Computed values

compound	functional	remark	calculated insulator bandgap Eg [eV]
Ba₀.₇Si₀.₃O₁.₃/GaN	dielectric-dependent PBE0	a learned potential made the glass	5.481
Al₀.₈B₀.₂O₁.₅/AlGaAs₂	dielectric-dependent PBE0	a learned potential made the glass; this method failed its lab check	7.682
ZrₓSi₁₋ₓO₂ (x = 0.6)/1L-WSe₂	dielectric-dependent PBE0	a learned potential made the glass; this method failed its lab check	6.727
Sc₂O₃/InSb	dielectric-dependent PBE0	a learned potential made the glass; this method failed its lab check	5.777
Al₀.₇Si₀.₃O₁.₆₅/1L-WS₂	dielectric-dependent PBE0	a learned potential made the glass; this method failed its lab check	7.866
Al₀.₉B₀.₁O₀.₃₃N₀.₇₈/GaN	dielectric-dependent PBE0	a learned potential made the glass	4.51
Sn₀.₆Al₀.₄O₁.₈/4H-SiC	dielectric-dependent PBE0	a learned potential made the glass	3.961
HfₓSi₁₋ₓO₂ (x = 0.6)/4H-SiC	dielectric-dependent PBE0	a learned potential made the glass	7.374